Within r2SCAN+rVV10, PbNa3Cl6 [R-3] is found to have an energy above hull (E_hull) of 60 meV per atom, an atomization energy per atom of 3.13 eV/atom, a mass density of 3.01 g/cm^3 and a spin-orbit-corrected formation energy per atom of -1.661 eV/atom.
ZrYBa2O6 [C2/m] was studied in PBEsol, where its calculated electronic band gap equals 0.00 eV.
a CdSe(10-10) [P63mc]/PbS(111) [Fm-3m] heterostructure was studied in r2SCAN+rVV10 with HSE06 band edges, where its VBM of CdSe relative to PbS equals -1.13 eV.
Sc4Se [Cmce] was studied in SevenNet-0 (machine-learned potential), where its bulk modulus B equals 64 GPa.
Ga4Au3NiY2 [P-4m2] was studied in r2SCAN, where its average Bader volume of Y equals 16.2 Å³, its average Bader volume of Ni equals 15.9 Å³, its average Bader volume of Au equals 25.5 Å³ and its average Bader volume of Ga equals 15.6 Å³.
the Ir2YLa3(0001) surface [R-3m] (slab: large) was studied in RPBE, where its CO adsorption energy (RPBE) equals -0.88 eV.
C4H5N5O4 [Pc] was studied in r2SCAN+rVV10, where its splitting of the top two valence bands equals 0.03 eV.
HfTe2(0001) [P-3m1] on a GeTe(110) [Fm-3m] substrate was studied in r2SCAN+rVV10 (remark: this method failed a lab check: work of separation), where its work of separation W_sep equals 0.28 J m⁻².
AlBaH5 [Pna21] (at a temperature of 300 K) was studied in r2SCAN, where its frequency at 50% cumulative lattice thermal conductivity for 100 nm grains equals 51 1/cm and its frequency at 90% cumulative lattice thermal conductivity for 100 nm grains equals 205 1/cm.
Within r2SCAN+rVV10, TaNi3(010) [Pmmn] on an As2Se3(010) [P21/c] substrate (remark: this method failed a lab check: work of separation) is found to have a work of separation W_sep of 2.51 J m⁻².
Within r2SCAN, CsKB2H8 [R-3m] is found to have an in-plane (ab) hole effective mass of 4.8 m_0 and a hole effective mass along c of 4.2 m_0.
HoRh(110) [Pm-3m] on top of Cu3TaSe4(110) [P-43m] was studied in r2SCAN+rVV10 with HSE06 band edges (remark: this method failed a lab check: a barrier's change between two metals on one substrate; 4f levels left out), where its electron Schottky barrier equals 0.74 eV and its hole Schottky barrier equals 1.65 eV.
a-In2O3-SnO2-SiO2 (molar ratio 42.9:34.3:22.9) was studied in r2SCAN+rVV10 (remark: a learned potential made the glass), where its ρ equals 6.10 g/cm^3.
HfN(100) [Fm-3m] on a PbS(100) [Fm-3m] substrate was studied in r2SCAN+rVV10, where its minimum interfacial distance equals 2.50 Å and its interface dipole (ID) equals -2.01 eV.
Within HSE06, Mo2TiSr3O9 [C2] is found to have an electronic dielectric constant of 8.11, a refraction index of 2.85, an optical birefringence of 0.580, a sub-bandgap reflectance of 0.231 and a high-frequency polarizability α∞ of 31.8 Å³ per formula unit.
Within r2SCAN+rVV10, monolayer antimonene on MoSi2(110) is found to have an unrelaxed work of adhesion of 1.30 J m⁻², an interface distance d of 2.64 Å, a WF of the contact of 4.14 eV and a ΔE_vac on adding the sheet of -0.0617 eV.
Ti2YN3 [P-3m1] (same cell size and shape as YHf2N3) was studied in AM05, where its density of states within about 0.2 eV of the Fermi energy equals 0.407 states/eV per atom.
Within r2SCAN+rVV10, K2Se3(100) [Cmc21] on a CdSe(110) [F-43m] substrate is found to have a work of separation W_sep of 0.56 J m⁻², a minimum interfacial distance of 2.69 Å and an interface dipole (ID) of -0.60 eV.
Within r2SCAN, the MnTmGe(1 0 1) surface [Pnma] is found to have an E_vac − EF of 3.30 eV.
Within r2SCAN+D3(BJ)-ATM, Br substituting for Te in Cd3SSeTe [Cc] (1 in 6) (remark: doubtful: it includes the strain energy of another functional's geometry) is found to have a substitution energy E_sub of 0.28 eV.
Within r2SCAN, Sm7Li8Ge10 [Cmmm] is found to have an intraband plasma frequency of 1.92 eV, a Fermi-surface rms average of vF of 4.33 ×10⁵ m/s, a product of electrical resistivity ρ and carrier mean free path λ of 62.4 ×10⁻¹⁶ Ω m², a lowest Drude plasma frequency of 1.16 eV, a maximum plasma energy ħω_p of 2.51 eV and a ρλ product along the best axis of 39.2 ×10⁻¹⁶ Ω m².
SnLa3O [C2/m] was studied in r2SCAN+rVV10, where its elastic constant C46 equals -10.3 GPa.
Within r2SCAN, ZnVZr2N [P4/mmm] is found to have a ρλ product along the least favorable axis of 101 ×10⁻¹⁶ Ω m².
C12H8ClNO2S2 [P-1] was studied in r2SCAN+rVV10, where its density of states effective mass for electrons equals 9.4 m_0, its effective density of states for electrons at room temperature equals 7.3e+20 cm⁻³, its energy of the next conduction band above the lowest one equals 0.02 eV, its hole mass equals 9.2 m_0, its mh* (DOS) equals 8.4 m_0 and its Nv at room temperature equals 6.1e+20 cm⁻³.
SbO5P [C2/c] was studied in r2SCAN, where its cV(298 K) equals 0.483 kJ/(kg K).
Ga8Co2Pr [Pbam] was studied in r2SCAN, where its 4p orbital population per Ga atom (occupied states) equals 2.1 and its band center ε_4p − EF of occupied Ga states equals -4.33 eV.
Within r2SCAN with spin–orbit coupling, conduction-band electrons in MoZnN2 [P63/mmc] (remark: The undoped crystal's own electrons and holes change the coefficient by 10 μV/K or more up to 10¹⁸ per cm³ at 600 K and up to 10¹⁹ at 900 K, and the second set's often at heavier doping and lower temperature too. Those values hang on the gap, and on giving electrons and holes the same relaxation time. r2SCAN usually makes a gap too narrow. HSE06 gives these bands a gap of 0.98 eV) is found to have a thermopower at 900 K for a doping level of 1e+18 cm⁻³ of -137 μV/K, a thermopower at 900 K for a doping level of 1e+19 cm⁻³ of -293 μV/K, a thermopower at 900 K for a doping level of 1e+20 cm⁻³ of -316 μV/K and a thermopower at 900 K for a doping level of 1e+21 cm⁻³ of -145 μV/K.
Within r2SCAN with HSE06 band edges, v_Al in AlAgP2S6 [Fdd2] (in the growth regime where the defect forms most readily) (remark: further charges may be stable) is found to have a formation energy in the +2 charge state with the Fermi level at the valence band maximum of 2.81 eV, a formation energy in the +1 charge state with the Fermi level at the valence band maximum of 3.15 eV, a formation energy in the 0 charge state with the Fermi level at the valence band maximum of 2.67 eV, a formation energy in the -1 charge state with the Fermi level at the valence band maximum of 3.76 eV and a formation energy in the -3 charge state with the Fermi level at the valence band maximum of 5.95 eV.
LiSr4B3N6 [Im-3m] was studied in r2SCAN+rVV10, where its formation enthalpy equals -1.32 eV/atom.
Within r2SCAN shifted to the HSE06 gap, CdCoKH6 [P312] is found to have a refractive index for 589 nm light polarised normal to the c axis of 1.94 and a refractive index nc at 589 nm of 1.76.
LiH3As2O7 [C2/m] was studied in r2SCAN, where its phonon contribution to the Helmholtz free energy (T = 50 K) equals 133 meV per atom, its phonon contribution to the Helmholtz free energy (T = 100 K) equals 132 meV per atom, its phonon contribution to the Helmholtz free energy (T = 200 K) equals 126 meV per atom, its phonon contribution to the Helmholtz free energy (T = 298 K) equals 114 meV per atom, its phonon contribution to the Helmholtz free energy (T = 600 K) equals 51 meV per atom and its phonon contribution to the Helmholtz free energy (T = 1000 K) equals -82 meV per atom.
Sn2Si3Ge5 [R3m] was studied in PET-OMAD-S (machine-learned potential), where its lowest optical-branch frequency at the BZ center (negative for an imaginary mode) equals 32.24 1/cm.